We ran PBEsol+D3 on Na2AuH5 (I4mm) and found that its cell volume is 185.4 Å³ and its number of atoms in the cell is 16.
We ran PBEsol on Lu2Zn17 (R-3m) and found that its cell volume (hexagonal axes) is 850.5 Å³, its number of formula units Z is 3 and its volume per atom is 14.92 Å³.
We ran PET-MAD-S 1.6 (machine-learned potential) on rhombohedral intermetallic Pt3AuBi8 (R-3, rhombohedral) and found that its cell volume (hexagonal axes) is 950.2 Å³, its number of atoms in the cell is 36 and its volume per atom is 26.39 Å³.
When hexagonal zirconium iridium antimonide (Zr6IrSb2) (P-62m, hexagonal) is calculated with r2SCAN, the cell volume is 196.9 Å³ and the number of formula units Z is 1.
We ran PET-OMat-S (machine-learned potential) on trigonal MoSiC2 (P3m1, trigonal) and found that its cell volume (Z = 2) is 92.62 Å³ and its volume per atom is 11.58 Å³.
We ran r2SCAN on rhombohedral silver ruthenium oxide (AgRu3O12) (R3c, rhombohedral) and found that its cell volume (hexagonal axes) is 2039 Å³ and its number of atoms in the cell is 96.
We ran optB88-vdW on NiSe2 (R-3m) and found that its cell volume (hexagonal axes, Z = 3) is 184.2 Å³ and its volume per atom is 20.47 Å³.
We ran SevenNet-0 (machine-learned potential) on tetragonal ordered AlSb0.5P0.5 (I-42d, tetragonal) and found that its cell volume (32 atoms) is 822.3 Å³.
We ran LDA on CsAu (Fm-3m) and found that its cell volume (8 atoms) is 329.4 Å³ and its volume per atom is 41.17 Å³.
We ran r2SCAN on La2Ni15In11 (Cm) and found that its cell volume is 910.6 Å³ and its number of atoms in the cell is 56.
When tetragonal intermetallic Fe5Co3Pd2 (P4/mmm, tetragonal) is calculated with LDA, the cell volume (10 atoms) is 114.6 Å³.
When hexagonal titanium molybdenum nitride (TiMoN2) (P6_3/mmc, hexagonal) is calculated with r2SCAN, the cell volume (8 atoms) is 77.84 Å³ and the volume per atom is 9.730 Å³.